First-principles data

Zr3CrSe8 in P-3m1, #164 was studied in rev-vdW-DF2 (remark: another spin order may be lower), where its total magnetic moment equals 2.44 μB per formula unit.